CrB-type ZrAl (Cmcm)
functional: r²SCAN
SC gap: 0.089 meV
λL: 53 nm
coherence length in the superconducting state: 830 nm
phonon-enhanced Sommerfeld coefficient: 4.0 mJ/(K² mol of formula units)
total DOS at the Fermi level (both spins): 0.59 per eV per atom
intraband plasma frequency Ωp: 4.5 eV